Computed values

Task: estimate the PET-OMat-S+D3(BJ) (machine-learned potential) result for TlAlPSb (space group Pmm2).
Answer: cell volume 225.0 Å³, number of formula units Z 2 and volume per atom 28.13 Å³

Q: What does PET-OMat-S (machine-learned potential) give for CoRbS₂ (space group R-3m)?
A: The unit cell volume (hexagonal axes) is 236.6 Å³ and the number of atoms in the cell is 12.

Task: estimate the r²SCAN result for K2PtCl4 (space group P4/mmm).
Answer: volume of the unit cell (7 atoms) 203.4 Å³

Task: estimate the r2SCAN+D3(BJ)-ATM result for AlCl₃ (space group C2/m).
Answer: unit-cell volume 357.8 Å³, number of formula units Z 4 and volume per atom 22.36 Å³

Q: What does r2SCAN+U give for Cs2CaPu3O12 (space group P-1)?
A: The unit-cell volume (Z = 1) is 338.0 Å³.

Q: What does r²SCAN give for Sr4Mg3Ga (space group P4/mmm)?
A: The cell volume (Z = 1) is 277.5 Å³.

Task: estimate the EAM (force field) result for Co₆MoTi (space group P-6m2).
Answer: volume of the unit cell (Z = 1) 99.04 Å³

Task: estimate the MACE-MPA-0 (machine-learned potential) result for TaTi₄C₄ (space group I4/m).
Answer: unit cell volume 205.2 Å³ and number of formula units Z 2

Task: estimate the GGA-PBEsol result for Ga₆Au₃Sr₂ (space group P-62m).
Answer: cell volume 230.3 Å³, number of atoms in the cell 11 and volume per atom 20.94 Å³

Q: What does r²SCAN give for Al₃GaBN₅ (space group R3m)?
A: The unit cell volume (hexagonal axes, Z = 3) is 292.5 Å³.

Q: What does r²SCAN give for TaTiSi₄ (space group F222)?
A: The unit cell volume (24 atoms) is 340.7 Å³.

Q: What does r²SCAN give for CaNb3O6 (space group Immm)?
A: The unit cell volume is 487.6 Å³, the number of atoms in the cell is 40 and the volume per atom is 12.19 Å³.

Task: estimate the EAM (force field) result for AlCu₇ (space group Fm-3m).
Answer: conventional cell volume 396.4 Å³ and number of formula units Z 4

Q: What does OFR2 give for Ba2Cu3S5 (space group Cmmm)?
A: The unit cell volume is 463.3 Å³ and the number of formula units Z is 2.

Q: What does PBE+D3(BJ) give for beta-TiCl3 (space group P63/mcm)?
A: The unit cell volume (8 atoms) is 186.7 Å³.

Task: estimate the r²SCAN result for Ca8AlSn2 (space group Immm).
Answer: cell volume (22 atoms) 697.4 Å³ and volume per atom 31.70 Å³